BEEF-vdW gives MoNi$_3$ [P6$_3$/mmc] a DOS near E$_F$ (about ±0.2 eV) of 1.159 states/eV per atom. mBEEF gives HfAu$_2$Cu [P4/mmm] a DOS near E$_F$ (about ±0.2 eV) of 0.653 states/eV per atom and a mean Fermi speed of 4.809 10⁵ m/s. r²SCAN+D3(BJ) predicts that Cu2MoCl6 [R-3] has a DOS near E$_F$ (about ±0.2 eV) of 0.491 states/eV per atom, an electron spin polarization in an energy window around E$_F$ of 99.95 % and a highest spin moment of any atom of 2.036 μ_B. LDA gives AlB2-type molybdenum diboride (uniaxial [1$\bar{1}$00] strain of -1%) a DOS near E$_F$ (about ±0.2 eV) of 0.469 states/eV per atom, a mean Fermi speed of 6.712 10⁵ m/s, a strain energy of 1.376 meV per atom and a uniaxial stress (+ tensile, − compressive) of -5.254 GPa. SCAN gives Mo4SiC2P [P-6m2] a DOS near E$_F$ (about ±0.2 eV) of 0.615 states/eV per atom. LDA predicts that FeB4 [Pnnm] has a DOS near E$_F$ (about ±0.2 eV) of 0.380 states/eV per atom. sX-LDA predicts that ZrAgCu [I4mm] has a DOS near E$_F$ (about ±0.2 eV) of 0.360 states/eV per atom and a mean Fermi speed of 4.447 10⁵ m/s. LDA gives Ti3Mo2Zn [Cmmm] a DOS near E$_F$ (about ±0.2 eV) of 0.917 states/eV per atom. AM05 predicts that TaZrMn$_4$ [F$\bar{4}$3m] (using the HfZrMn$_4$ cell parameters) has a DOS near E$_F$ (about ±0.2 eV) of 1.271 states/eV per atom, an electron spin polarization in an energy window around E$_F$ of 24.33 % and a highest spin moment of any atom of 0.850 μ_B. HSE06 predicts that BaCaP [P4/nmm] has a DOS near E$_F$ (about ±0.2 eV) of 0.888 states/eV per atom. AM05 predicts that Pd$_3$Se [Cmcm] has a DOS near E$_F$ (about ±0.2 eV) of 0.439 states/eV per atom. SCAN predicts that ScBi2Sb [Cmc21] has a DOS near E$_F$ (about ±0.2 eV) of 0.526 states/eV per atom. LDA (VWN) predicts that Si$_2$GeSn [P3m1] (external pressure of 1.5 GPa) has a DOS near E$_F$ (about ±0.2 eV) of 0.141 states/eV per atom. BEEF-vdW gives MgTi2Ta [Cmmm] a DOS near E$_F$ (about ±0.2 eV) of 1.265 states/eV per atom and a mean Fermi speed of 2.371 10⁵ m/s. r2SCAN predicts that CaIrGaSi [R3m] (using the CaIrGaAl cell parameters) has a DOS near E$_F$ (about ±0.2 eV) of 0.429 states/eV per atom, a mean Fermi speed of 6.557 10⁵ m/s, an unscreened plasma energy averaged over polarisation directions of 5.071 eV, an unscreened plasma energy in the basal plane of 5.503 eV, a Drude plasma energy ħω_p along the c axis of 4.072 eV and a direction-averaged ρλ of 13.72 10⁻¹⁶ Ω m². r2SCAN predicts that a (110) slab of SrAg$_3$Ga$_2$ [C2/m] (8.2 Å thick film) has a DOS near E$_F$ (about ±0.2 eV) of 0.516 states/eV per atom. PBEsol+SOC gives HgZr$_2$Mo [P4/mmm] (using the MgZr$_2$Mo cell parameters) a DOS near E$_F$ (about ±0.2 eV) of 0.823 states/eV per atom and a mean Fermi speed of 3.429 10⁵ m/s. r2SCAN gives CaPdMg6 [P4/mmm] a DOS near E$_F$ (about ±0.2 eV) of 0.545 states/eV per atom. SCAN+rVV10 predicts that Y$_2$AuIr [Fm$\bar{3}$m] has a DOS near E$_F$ (about ±0.2 eV) of 0.457 states/eV per atom and a mean Fermi speed of 7.617 10⁵ m/s. HSE06 gives La$_4$PdAg$_3$ [Pmm2] a DOS near E$_F$ (about ±0.2 eV) of 0.744 states/eV per atom. HSE12 predicts that a (100) slab of HfNb$_2$Sn [P2$_1$/m] (4.2 Å thick film) has a DOS near E$_F$ (about ±0.2 eV) of 0.676 states/eV per atom. SCAN predicts that In$_2$GaTe$_3$ [P$\bar{3}$m1] has a DOS near E$_F$ (about ±0.2 eV) of 0.374 states/eV per atom. r²SCAN+SOC gives the (110) surface of TaCu2Al [P4/mmm] (10.1 Å film) a DOS near E$_F$ (about ±0.2 eV) of 0.556 states/eV per atom. vdW-DF3-opt1 predicts that tantalum monoxide (TaO) [R$\bar{3}$m] (external pressure of 16 GPa) has a DOS near E$_F$ (about ±0.2 eV) of 0.399 states/eV per atom and a mean Fermi speed of 8.285 10⁵ m/s. LAK predicts that CoNi2InSb [P-6m2] (+1.5% uniaxial strain along [1-100]) has a DOS near E$_F$ (about ±0.2 eV) of 0.838 states/eV per atom. SOGGA gives W$_2$IrPt [P4/mmm] (remark: doubtful) a DOS near E$_F$ (about ±0.2 eV) of 0.497 states/eV per atom, a mean Fermi speed of 5.414 10⁵ m/s and a Drude plasma energy ħω_p along the c axis of 4.699 eV. r2SCAN gives LuMn$_2$Sn$_2$ [I4/mmm] ((100) plane strained biaxially by -3%) (remark: not the ground state) a DOS near E$_F$ (about ±0.2 eV) of 0.664 states/eV per atom and a highest spin moment of any atom of 3.558 μ_B. r2SCAN gives Sc$_3$Au$_2$Sn$_3$ [P$\bar{6}$2m] (using the Sc$_3$Ir$_2$Sn$_3$ cell parameters) a DOS near E$_F$ (about ±0.2 eV) of 0.491 states/eV per atom. r²SCAN+SOC gives Fe$_2$Pd$_3$Cu [P4/mmm] a DOS near E$_F$ (about ±0.2 eV) of 0.640 states/eV per atom, a highest spin moment of any atom of 3.270 μ_B and a largest single-atom μ$_{orb}$ (magnitude) of 0.060 μ_B. HSE06 gives HfNi$_2$Si$_2$ [I4/mmm] (external pressure of 10 GPa) a DOS near E$_F$ (about ±0.2 eV) of 0.331 states/eV per atom. r2SCAN gives Al5As2Sb3 [R-3m] (-2% uniaxial strain along [0001]) a DOS near E$_F$ (about ±0.2 eV) of 0.369 states/eV per atom, a strain energy of 2.723 meV per atom and a uniaxial stress (+ tensile, − compressive) of -1.940 GPa. AM05+SOC gives Sc$_2$SbSe [P$\bar{6}$m2] a DOS near E$_F$ (about ±0.2 eV) of 0.504 states/eV per atom and a mean Fermi speed of 4.027 10⁵ m/s.